Simulation summary

tetragonal KAg2VO4 (#121) by r²SCAN+D3(BJ)-ATM -> conventional cell volume (16 atoms) 239.5 Å³
rhombohedral NaDyS2 (#166) by r²SCAN -> conventional cell volume (hexagonal axes) 271.1 Å³, number of formula units Z 3
cubic CaPtSn (#198) by r²SCAN -> conventional cell volume 315.1 Å³, number of formula units Z 4
rhombohedral NaMoSO (#160) by r²SCAN+D3(BJ)-ATM -> conventional cell volume (hexagonal axes) 161.5 Å³, number of formula units Z 3
orthorhombic Zr3BeSi3 (#63) by r²SCAN -> conventional cell volume (28 atoms) 459.5 Å³
rhombohedral DyAlO3 (#167) by r²SCAN -> conventional cell volume (hexagonal axes) 303.9 Å³, number of formula units Z 6
triclinic Au2Ga2SiO4 (#1) by r²SCAN -> conventional cell volume 1032 Å³, number of atoms in the cell 72
ThMn12 (I-4m2) by r²SCAN -> conventional cell volume (Z = 2) 422.8 Å³